Calculated properties

We ran r²SCAN on TaNbSi$_2$Sb$_2$ (P4mm) and found that its interband contribution to ε$_2$ at 0.5 eV is 14, its interband contribution to ε$_2$ at 0.75 eV is 14, its interband contribution to ε$_2$ at 1 eV is 14, its interband contribution to ε$_2$ at 1.25 eV is 14, its interband contribution to ε$_2$ at 1.5 eV is 15 and its interband contribution to ε$_2$ at 2 eV is 16.

When Ca2Ag3Au (Cm) is calculated with r²SCAN, the interband contribution to ε$_2$ at 0.5 eV is 68, the interband contribution to ε$_2$ at 0.75 eV is 32, the interband contribution to ε$_2$ at 1 eV is 16, the interband contribution to ε$_2$ at 1.25 eV is 16, the interband contribution to ε$_2$ at 1.5 eV is 16 and the interband contribution to ε$_2$ at 2 eV is 16.

We ran r²SCAN on Sc$_2$Mg$_2$PtAuZn$_2$ (P$\bar{4}$m2) and found that its interband contribution to ε$_2$ at 3 eV is 9.6 and its interband contribution to ε$_2$ at 5 eV is 7.3.

When BaAg$_2$GaTe$_4$ (I$\bar{4}$2m) is calculated with r2SCAN+rVV10, the interband contribution to ε$_2$ at 0.5 eV is 10, the interband contribution to ε$_2$ at 0.75 eV is 7.7, the interband contribution to ε$_2$ at 1 eV is 4.5, the interband contribution to ε$_2$ at 1.25 eV is 2.8, the interband contribution to ε$_2$ at 1.5 eV is 2.9 and the interband contribution to ε$_2$ at 2 eV is 3.3.

When Ca$_3$Au$_4$Al$_7$ (C2/m) is calculated with r²SCAN, the interband contribution to ε$_2$ at 3 eV is 10 and the interband contribution to ε$_2$ at 5 eV is 5.2.

When HfCo$_5$ (P6/mmm) is calculated with r²SCAN, the interband contribution to ε$_2$ at 0.5 eV is 102, the interband contribution to ε$_2$ at 0.75 eV is 70, the interband contribution to ε$_2$ at 1 eV is 48, the interband contribution to ε$_2$ at 1.25 eV is 37, the interband contribution to ε$_2$ at 1.5 eV is 27 and the interband contribution to ε$_2$ at 2 eV is 24.

When LaCuP2 (P4/nmm) is calculated with r²SCAN, the interband contribution to ε$_2$ at 0.5 eV is 31, the interband contribution to ε$_2$ at 0.75 eV is 15, the interband contribution to ε$_2$ at 1 eV is 9.9, the interband contribution to ε$_2$ at 1.25 eV is 10, the interband contribution to ε$_2$ at 1.5 eV is 8.0 and the interband contribution to ε$_2$ at 2 eV is 9.1.

We ran r²SCAN on La$_3$Ni$_3$Sb$_4$ (I$\bar{4}$3d) and found that its interband contribution to ε$_2$ at 0.5 eV is 62, its interband contribution to ε$_2$ at 0.75 eV is 21, its interband contribution to ε$_2$ at 1 eV is 14, its interband contribution to ε$_2$ at 1.25 eV is 11, its interband contribution to ε$_2$ at 1.5 eV is 8.0 and its interband contribution to ε$_2$ at 2 eV is 13.

When Cu12Al3Ge (P4/mmm) is calculated with r²SCAN, the interband contribution to ε$_2$ at 3 eV is 10 and the interband contribution to ε$_2$ at 5 eV is 6.8.

We ran r²SCAN on NaCaPt$_2$P$_2$ (Pmc2$_1$) and found that its interband contribution to ε$_2$ at 3 eV is 11 and its interband contribution to ε$_2$ at 5 eV is 6.2.

We ran r²SCAN on ScAg6Zn8 (R-3) and found that its interband contribution to ε$_2$ at 3 eV is 10 and its interband contribution to ε$_2$ at 5 eV is 3.5.

When HfPd$_4$In$_3$ (I4/mmm) is calculated with r²SCAN, the interband contribution to ε$_2$ at 0.5 eV is 28, the interband contribution to ε$_2$ at 0.75 eV is 38, the interband contribution to ε$_2$ at 1 eV is 32, the interband contribution to ε$_2$ at 1.25 eV is 25, the interband contribution to ε$_2$ at 1.5 eV is 25 and the interband contribution to ε$_2$ at 2 eV is 18.

We ran r²SCAN on ScPtAlSi (C2/m) and found that its interband contribution to ε$_2$ at 0.5 eV is 31, its interband contribution to ε$_2$ at 0.75 eV is 24, its interband contribution to ε$_2$ at 1 eV is 20, its interband contribution to ε$_2$ at 1.25 eV is 24, its interband contribution to ε$_2$ at 1.5 eV is 28 and its interband contribution to ε$_2$ at 2 eV is 23.

When Ba$_3$Sc$_2$O$_7$ (I4/mmm) is calculated with r²SCAN, the interband contribution to ε$_2$ at 0.5 eV is 14, the interband contribution to ε$_2$ at 0.75 eV is 5.2, the interband contribution to ε$_2$ at 1 eV is 5.7, the interband contribution to ε$_2$ at 1.25 eV is 1.9, the interband contribution to ε$_2$ at 1.5 eV is 1.4 and the interband contribution to ε$_2$ at 2 eV is 0.81.

When Pd$_4$CuZn$_5$ (P4/mmm) is calculated with r²SCAN, the interband contribution to ε$_2$ at 3 eV is 7.5 and the interband contribution to ε$_2$ at 5 eV is 7.8.

When Rb$_2$IrBr$_2$Cl$_4$ (I4/mmm) is calculated with r2SCAN+rVV10, the interband contribution to ε$_2$ at 0.5 eV is 0.23, the interband contribution to ε$_2$ at 0.75 eV is 0.03, the interband contribution to ε$_2$ at 1 eV is 0.39, the interband contribution to ε$_2$ at 1.25 eV is 0.83, the interband contribution to ε$_2$ at 1.5 eV is 0.69 and the interband contribution to ε$_2$ at 2 eV is 0.42.

We ran r²SCAN on V$_2$WMo$_5$ (I4/mmm) and found that its interband contribution to ε$_2$ at 3 eV is 21 and its interband contribution to ε$_2$ at 5 eV is 19.

We ran r²SCAN on Nd$_2$MgGe$_2$ (P4/mbm) and found that its interband contribution to ε$_2$ at 3 eV is 17 and its interband contribution to ε$_2$ at 5 eV is 7.8.

When CaY$_2$In$_9$ (P4/mmm) is calculated with r²SCAN, the interband contribution to ε$_2$ at 3 eV is 8.7 and the interband contribution to ε$_2$ at 5 eV is 6.4.

When Sc$_3$Rh$_7$P$_4$ (C2/m) is calculated with r²SCAN, the interband contribution to ε$_2$ at 3 eV is 16 and the interband contribution to ε$_2$ at 5 eV is 8.3.

When LaAu (Cmcm) is calculated with r²SCAN, the interband contribution to ε$_2$ at 0.5 eV is 73, the interband contribution to ε$_2$ at 0.75 eV is 43, the interband contribution to ε$_2$ at 1 eV is 32, the interband contribution to ε$_2$ at 1.25 eV is 27, the interband contribution to ε$_2$ at 1.5 eV is 20 and the interband contribution to ε$_2$ at 2 eV is 12.

We ran r²SCAN on ScPd$_5$Cu$_2$ (Pbam) and found that its interband contribution to ε$_2$ at 0.5 eV is 58, its interband contribution to ε$_2$ at 0.75 eV is 45, its interband contribution to ε$_2$ at 1 eV is 49, its interband contribution to ε$_2$ at 1.25 eV is 39, its interband contribution to ε$_2$ at 1.5 eV is 32 and its interband contribution to ε$_2$ at 2 eV is 20.

We ran r²SCAN on Yb$_2$Ni$_3$B$_6$ (Cmmm) and found that its interband contribution to ε$_2$ at 0.5 eV is 68, its interband contribution to ε$_2$ at 0.75 eV is 50, its interband contribution to ε$_2$ at 1 eV is 45, its interband contribution to ε$_2$ at 1.25 eV is 36, its interband contribution to ε$_2$ at 1.5 eV is 30 and its interband contribution to ε$_2$ at 2 eV is 19.

We ran r²SCAN on Pd$_5$Al$_2$Ge (Pbam) and found that its interband contribution to ε$_2$ at 3 eV is 9.2 and its interband contribution to ε$_2$ at 5 eV is 6.8.

When Rh$_3$Pt$_3$Sn$_2$ (Pmmm) is calculated with r²SCAN, the interband contribution to ε$_2$ at 3 eV is 18 and the interband contribution to ε$_2$ at 5 eV is 7.6.

We ran r2SCAN+U+rVV10 on KCrBrCl2 (P4/mmm) and found that its interband contribution to ε$_2$ at 3 eV is 0.06 and its interband contribution to ε$_2$ at 5 eV is 0.32.

When CaNiPdSi$_2$ (I$\bar{4}$m2) is calculated with r²SCAN, the interband contribution to ε$_2$ at 0.5 eV is 59, the interband contribution to ε$_2$ at 0.75 eV is 46, the interband contribution to ε$_2$ at 1 eV is 27, the interband contribution to ε$_2$ at 1.25 eV is 19, the interband contribution to ε$_2$ at 1.5 eV is 13 and the interband contribution to ε$_2$ at 2 eV is 8.5.

When V$_2$MnRh (P4/mmm) is calculated with r²SCAN, the interband contribution to ε$_2$ at 0.5 eV is 79, the interband contribution to ε$_2$ at 0.75 eV is 50, the interband contribution to ε$_2$ at 1 eV is 39, the interband contribution to ε$_2$ at 1.25 eV is 31, the interband contribution to ε$_2$ at 1.5 eV is 28 and the interband contribution to ε$_2$ at 2 eV is 23.

When Ba4GaI2Br (P2/m) is calculated with r2SCAN+rVV10, the interband contribution to ε$_2$ at 3 eV is 2.7 and the interband contribution to ε$_2$ at 5 eV is 2.1.

We ran r²SCAN on Li$_8$SrCd$_4$ (I4/mmm) and found that its interband contribution to ε$_2$ at 0.5 eV is 48, its interband contribution to ε$_2$ at 0.75 eV is 27, its interband contribution to ε$_2$ at 1 eV is 19, its interband contribution to ε$_2$ at 1.25 eV is 19, its interband contribution to ε$_2$ at 1.5 eV is 14 and its interband contribution to ε$_2$ at 2 eV is 6.0.

We ran r²SCAN on NbMnIrGa (F-43m) and found that its interband contribution to ε$_2$ at 0.5 eV is 58, its interband contribution to ε$_2$ at 0.75 eV is 30, its interband contribution to ε$_2$ at 1 eV is 27, its interband contribution to ε$_2$ at 1.25 eV is 26, its interband contribution to ε$_2$ at 1.5 eV is 21 and its interband contribution to ε$_2$ at 2 eV is 20.

We ran r²SCAN on HfTaB4 (P6/mmm) and found that its interband contribution to ε$_2$ at 0.5 eV is 25, its interband contribution to ε$_2$ at 0.75 eV is 26, its interband contribution to ε$_2$ at 1 eV is 34, its interband contribution to ε$_2$ at 1.25 eV is 22, its interband contribution to ε$_2$ at 1.5 eV is 18 and its interband contribution to ε$_2$ at 2 eV is 15.